First-principles data

crystal; space group; case; method; remark; result
cubic Y2O3; Ia-3; N(O)–Ge(Y) center; hybrid DFT (HSE06); -; "binding energy (positive if they attract) (Ge_Y(+1) + N_O(+3) → Ge_Y–N_O(+4)) 1.25 eV; binding energy (positive if they attract) (Ge_Y(+1) + N_O(+2) → Ge_Y–N_O(+3)) 1.17 eV; binding energy (positive if they attract) (Ge_Y(+1) + N_O(0) → Ge_Y–N_O(+1)) 1.01 eV; binding energy (positive if they attract) (Ge_Y(+1) + N_O(-1) → Ge_Y–N_O(0)) 1.36 eV; binding energy (positive if they attract) (Ge_Y(-1) + N_O(-1) → Ge_Y–N_O(-2)) 0.46 eV"
monoclinic Ga2O3; -; V(O)–Zn(Ga) center; PBE0; -; "binding energy (positive if they attract) (Zn_Ga(-1) + v_O(+2) → Zn_Ga–v_O(+1)) 1.32 eV; binding energy (positive if they attract) (Zn_Ga(-1) + v_O(0) → Zn_Ga–v_O(-1)) 0.51 eV"
ordered Hf0.5Zr0.5O2; Pc; Sc(Hf)–La(Hf) center, ordered alloy structure; hybrid DFT (HSE06); the host may rearrange around La_Hf–Sc_Hf(0); binding energy (positive if they attract) (La_Hf(0) + Sc_Hf(0) → La_Hf–Sc_Hf(0)) 1.07 eV
m-HfO2; -; N(O)–Ca(Hf) center; hybrid DFT (HSE06); "the host may rearrange around Ca_Hf–N_O(+4); Ca_Hf–N_O(+4) may not be converged; the host may rearrange around Ca_Hf(0)"; binding energy (positive if they attract) (Ca_Hf(0) + N_O(+4) → Ca_Hf–N_O(+4)) 1.86 eV
ZnGaInO4; P2/m; H(i)–N(O) center, ordered alloy structure; hybrid DFT (HSE06); -; "binding energy (positive if they attract) (Fermi level at mid-gap) 0.80 eV; binding energy (positive if they attract) (Fermi level at the conduction band's bottom) 1.43 eV; binding energy (positive if they attract) (between neutral defects) 2.29 eV"
alpha-quartz GeO2; -; V(O)–Al(Ge) center; hybrid DFT (HSE06); a lower state of Al_Ge–v_O(+2) may be missing; binding energy (positive if they attract) (Al_Ge(0) + v_O(+2) → Al_Ge–v_O(+2)) 0.66 eV
3C-SiC; -; V(C)–O(C) center; DFT (r2SCAN); -; "binding energy (positive if they attract) (O_C(+2) + v_C(+2) → O_C–v_C(+4)) -1.60 eV; binding energy (positive if they attract) (O_C(+2) + v_C(+1) → O_C–v_C(+3)) -0.18 eV; binding energy (positive if they attract) (O_C(+2) + v_C(0) → O_C–v_C(+2)) 1.28 eV; binding energy (positive if they attract) (O_C(+1) + v_C(0) → O_C–v_C(+1)) 1.76 eV; binding energy (positive if they attract) (O_C(0) + v_C(0) → O_C–v_C(0)) 2.09 eV"